DFT results

formula & symmetry & system & functional & remark & result \\
\hline
BaAc2Mn2O7 & I4/mmm & - & HSE06 & - & theoretical band gap 0.00 eV \\
bismuth triselenide & P-3m1 & - & r²SCAN+D3(BJ) & - & elastic constant C33 38.65 GPa; elastic constant C44 9.92 GPa; Poisson's ratio (Hill average) 0.290 \\
Li2Fe3(P2O7)2 & P2_1/c & - & r²SCAN+U & - & largest spin moment within a sphere 3.47 μB; mean spin splitting in the top 1 eV of filled states 0.003 eV; mean spin splitting in the bottom 1 eV of empty states 0.005 eV; best other order less best altermagnet 0.4 meV per magnetic atom \\
CaSn(AsO4)2 & C2/m & (001) slab, terminated by half a plane of Ca over O, from the bulk band edges & r2SCAN & - & surface ionization energy 5.66 eV \\
WMoPtAl & F-43m & - & HSE06 & - & elastic constant C44 115.7 GPa; Poisson's ratio (Hill average) 0.365; longitudinal speed of sound in a polycrystal 5.000 km/s; transverse speed of sound in a polycrystal 2.305 km/s; elastic Debye temperature 312.9 K \\
Nb2O5(100)/ferroelectric orthorhombic HfO2(210) interface & - & - & r²SCAN+rVV10 with HSE06 band edges & - & valence offset (film less substrate) -0.22 eV; conduction offset (film less substrate) -2.16 eV \\
ScAlN2 & P4/mmm & -0.8% (001) biaxial strain & PBEsol & - & volume 9.8 Å³/atom \\
Ba5Sb8S17 & C2/c & - & r²SCAN+rVV10 & - & electron density of states mass 2.7 m_e; effective density of conduction states at 300 K 1.1e+20 per cm³; distance to the next conduction band 0.00 eV; hole mass 2.4 m_e; hole density of states mass 3.5 m_e; effective density of valence states at 300 K 1.6e+20 per cm³ \\
Pd3PtSb4 & P2/m & - & OFR2 & - & density 10.22 g/cm³; states at Fermi level 0.47 per eV per atom \\
Ca2Pt4Si3As & P-4m2 & - & r2SCAN & - & colour CIELAB (L*) 80; colour CIELAB (a*) 3; colour CIELAB (b*) 8; colour CIELAB (C*) 8 \\
DB-TTF & P-1 & - & r²SCAN+rVV10 & - & mean Bader basin volume (C) 10.7 Å³; mean Bader basin volume (H) 6.6 Å³; mean Bader basin volume (S) 25.3 Å³ \\
LuHS & P-6m2 & - & r²SCAN shifted to the HSE06 gap & - & theoretical onset above band gap 0.68 eV; onset of direct absorption at 10 per μm 4.01 eV; direct absorption at 589 nm 0.00 per μm; efficiency of an ideal solar cell 0.5 μm thick by direct absorption 3.4 % \\
Cd2TeSe & P-4m2 & selenium monovacancy & HSE06 & further charges may be stable & transition level above valence band (+2/0) 1.06 eV; transition level below conduction band (+2/0) 0.29 eV \\
YCuNiS4 & Cm & - & r²SCAN+rVV10 & - & formation energy -0.94 eV/atom \\
ScAgAuAl & F-43m & - & r2SCAN & - & interband ε2 (0.5 eV) 6.1; interband ε2 (0.75 eV) 18; interband ε2 (1 eV) 19; interband ε2 (1.25 eV) 35; interband ε2 (1.5 eV) 28; interband ε2 (2 eV) 18 \\
SrTiSiO5 & C2/c & electrons & r²SCAN with spin–orbit coupling & - & Seebeck coefficient at 600 K (doping 1e+18 per cm³) -792 μV/K; Seebeck coefficient at 600 K (doping 1e+19 per cm³) -594 μV/K; Seebeck coefficient at 600 K (doping 1e+20 per cm³) -396 μV/K; Seebeck coefficient at 600 K (doping 1e+21 per cm³) -201 μV/K \\
NaEuAsS4 & Ama2 & - & r2SCAN & - & rms displacement along one axis at 0 K (Na) 0.086 Å; rms displacement along one axis at 0 K (Eu) 0.043 Å; rms displacement along one axis at 0 K (As) 0.042 Å; rms displacement along one axis at 0 K (S) 0.059 Å \\
Ca4EuO(BO3)3 & Cm & - & r²SCAN and HSE06 & - & largest longitudinal e 1.05 C/m²; largest longitudinal d 9.7 pC/N; largest shear d 18.4 pC/N; size of hydrostatic d 3.6 pC/N; largest longitudinal g 87.3 mV m/N; largest thickness coupling k2 6.3 % \\
Ti10ON & P-1 & ε_[001] = -1%, uniaxial & r2SCAN & - & density of states within about 0.4 eV of the Fermi level 0.761 states/eV per atom; energy relative to the unstrained cell 0.888 meV/atom; uniaxial stress, positive in tension -2.048 GPa \\
Sr2AlVO6 & Fm-3m & - & r2SCAN & - & electron density of states mass 4.7 m_e; effective density of conduction states at 300 K 2.6e+20 per cm³; distance to the next conduction band 0.16 eV; hole mass 1.8 m_e; hole density of states mass 4.9 m_e; effective density of valence states at 300 K 2.7e+20 per cm³ \\
Fe3Ga2 & R-3m & - & r2SCAN & - & absorption of a small sphere in water (400 to 700 nm) 17 μm²/μm³; absorption of a small sphere in water (700 to 1350 nm) 4.6 μm²/μm³ \\
Cu2AgZn & P4/mmm & - & LDA & - & formation energy -0.01 eV/atom \\
SrGeIrO6 & P-31c & - & r2SCAN & - & bulk over shear modulus 2.23; longitudinal sound speed 5.39 km/s; transverse sound speed 2.85 km/s; mean sound speed 3.19 km/s; Debye temperature 399 K; minimum lattice thermal conductivity 1.1 W/(m K) \\
C2H4N4S & P2_1/c & - & r²SCAN+rVV10 & - & energy above hull 84 meV/atom; cohesive energy 4.40 eV/atom; density 1.79 g/cm³ \\